DFT results

Q: What does r2SCAN+rVV10 give for HZO glass (Hf:Zr = 56:44) (remark: a learned potential made the glass)?
A: The average Born dynamical charge of hafnium is 5.04 e, the average Born dynamical charge of oxygen is -2.54 e and the average Born dynamical charge of zirconium is 5.14 e.

Q: What does r2SCAN+rVV10 give for amorphous Si37Te40Se23 (remark: a learned potential made the glass)?
A: The average Born dynamical charge of selenium is -1.36 e, the average Born dynamical charge of silicon is 1.73 e and the average Born dynamical charge of tellurium is -0.81 e.

Task: estimate the r2SCAN+rVV10 result for Se-As-Si glass (22 at.% As and 16 at.% Si, balance Se) (remark: a learned potential made the glass).
Answer: average Born dynamical charge of arsenic 1.56 e, average Born dynamical charge of selenium -1.14 e and average Born dynamical charge of silicon 2.32 e

Q: What does r2SCAN+rVV10 give for indium silicon germanium oxide glass (In0.51Si0.27Ge0.22O1.745) (remark: a learned potential made the glass)?
A: The average Born dynamical charge of germanium is 3.38 e, the average Born dynamical charge of indium is 3.26 e, the average Born dynamical charge of oxygen is -1.89 e and the average Born dynamical charge of silicon is 3.29 e.

Task: estimate the r2SCAN+rVV10 result for hafnium niobium lanthanum oxide glass (Hf0.73Nb0.17La0.1O2.035) (remark: a learned potential made the glass).
Answer: average Born dynamical charge of hafnium 5.05 e, average Born dynamical charge of lanthanum 4.42 e, average Born dynamical charge of niobium 5.77 e and average Born dynamical charge of oxygen -2.51 e

Q: What does r2SCAN+rVV10 give for Se-Sb glass (5 at.% Sb, balance Se) (remark: a learned potential made the glass)?
A: The average Born dynamical charge of antimony is 2.67 e and the average Born dynamical charge of selenium is -0.14 e.

Q: What does r2SCAN+rVV10 give for Ge-Se-Te-As glass (28 at.% Se, 28 at.% Te and 12 at.% As, balance Ge) (remark: a learned potential made the glass)?
A: The average Born dynamical charge of arsenic is 0.50 e, the average Born dynamical charge of germanium is 2.14 e, the average Born dynamical charge of selenium is -1.67 e and the average Born dynamical charge of tellurium is -0.91 e.

Task: estimate the r2SCAN+rVV10 result for HfSiON glass (28 at.% Hf, 8.4 at.% Si, 45.2 at.% O and 18.4 at.% N) (remark: a learned potential made the glass).
Answer: average Born dynamical charge of hafnium 4.85 e, average Born dynamical charge of nitrogen -2.92 e, average Born dynamical charge of oxygen -2.47 e and average Born dynamical charge of silicon 3.50 e

Q: What does r2SCAN+rVV10 give for amorphous Bi67W33 oxide (remark: a learned potential made the glass; the cells have voids)?
A: The average Born dynamical charge of bismuth is 4.23 e, the average Born dynamical charge of oxygen is -2.29 e and the average Born dynamical charge of tungsten is 5.21 e.

Q: What does r2SCAN+rVV10 give for amorphous As18Ge14Ga6Se62 (remark: a learned potential made the glass)?
A: The average Born dynamical charge of arsenic is 1.63 e, the average Born dynamical charge of gallium is 2.42 e, the average Born dynamical charge of germanium is 2.46 e and the average Born dynamical charge of selenium is -1.26 e.

Task: estimate the r2SCAN+rVV10 result for amorphous Ga65Zn35 oxide (remark: a learned potential made the glass).
Answer: average Born dynamical charge of gallium 2.89 e, average Born dynamical charge of oxygen -1.98 e and average Born dynamical charge of zinc 2.11 e

Task: estimate the r2SCAN+rVV10 result for amorphous Si68Ca32 oxynitride with 54% N (remark: a learned potential made the glass).
Answer: average Born dynamical charge of calcium 2.40 e, average Born dynamical charge of nitrogen -2.33 e, average Born dynamical charge of oxygen -1.97 e and average Born dynamical charge of silicon 3.08 e

Task: estimate the r2SCAN+rVV10 result for Si-Ca-B-O glass (cation ratio Si:Ca:B = 84:9:7) (remark: a learned potential made the glass).
Answer: average Born dynamical charge of boron 2.27 e, average Born dynamical charge of calcium 2.30 e, average Born dynamical charge of oxygen -1.63 e and average Born dynamical charge of silicon 3.21 e

Q: What does r2SCAN+rVV10 give for AsSe glass (remark: a learned potential made the glass)?
A: The average Born dynamical charge of arsenic is 1.18 e and the average Born dynamical charge of selenium is -1.18 e.

Q: What does r2SCAN+rVV10 give for titanium zirconium tantalum oxide glass (Ti0.38Zr0.34Ta0.28O2.14) (remark: a learned potential made the glass)?
A: The average Born dynamical charge of oxygen is -2.55 e, the average Born dynamical charge of tantalum is 6.09 e, the average Born dynamical charge of titanium is 5.02 e and the average Born dynamical charge of zirconium is 5.39 e.

Q: What does r2SCAN+rVV10 give for amorphous Ge38In10Se52 (remark: a learned potential made the glass)?
A: The average Born dynamical charge of germanium is 2.17 e, the average Born dynamical charge of indium is 3.02 e and the average Born dynamical charge of selenium is -2.16 e.